DFT results

crystal  space group  method  Sommerfeld constant [mJ/(mol K²)]
Ta2Mo  P4/mmm  PBEsol+DMFT  7.089
NbSi5C6  P3m1, No. 156  PBEsol+DMFT  8.09